Simulation summary

When LaAuGa2Al in Imm2 is calculated with r2SCAN (remark: metallic, and in good metals electrons carry most of the heat), the bulk over shear modulus is 1.88, the longitudinal sound speed is 4.38 km/s, the transverse sound speed is 2.44 km/s, the mean sound speed is 2.72 km/s, the Debye temperature is 295 K and the minimum lattice thermal conductivity is 0.69 W/(m K).

When V2FePd6 intermetallic in Fmmm is calculated with r2SCAN, the plasma frequency is 3.38 eV, the rms Fermi velocity is 3.44 ×10⁵ m/s, the resistivity times mean free path is 17.2 ×10⁻¹⁶ Ω m², the lowest plasma frequency is 2.42 eV, the highest plasma frequency is 4.14 eV and the resistivity times mean free path along best axis is 12.5 ×10⁻¹⁶ Ω m².

We ran r2SCAN on the calcium plutonium hafnium nitride Ca3PuHf2N6 in C2/m and found that its mean electron mass is 0.34 m_e.

We ran r2SCAN on Ba2CaMg9 intermetallic in R-3m and found that its permittivity at 633 nm (ε1) is -10 and its permittivity at 633 nm (ε2) is 13.